Computed values

- (0001)-oriented Y5Pt3 surface in P6_3/mcm: DFT-r2SCAN surface formation energy 0.96 J m-2
- (0001)-oriented ZnSnBiSb surface in R3m: RPBE surface formation energy 0.14 J m-2
- LaSbTe in P4/nmm, (001) surface, ending in Te over La: r2SCAN+rVV10 surface formation energy 0.48 J m-2
- (010)-oriented Lu2ZrO5 surface in Cmcm, film 10.9 angstroms in thickness: DFT-PBEsol surface formation energy 1.23 J m-2
- (110)-oriented IrPtGe4 surface in I4_1/amd, film 4.2 angstroms in thickness: PET-OMAD-S (machine-learned potential) surface formation energy 1.01 J m-2
- TiWB in Cmcm, (101) surface: DFT-r2SCAN surface formation energy 3.13 J m-2
- BaMgBiF in P4/nmm, (102) surface, ending in MgF over Bi: r2SCAN+rVV10 surface formation energy 0.56 J m-2
- (100)-oriented Tm2MgGe2 surface in P4/mbm, outermost layer half a layer of Mg, subsurface Ge: DFT-r2SCAN surface formation energy 1.31 J m-2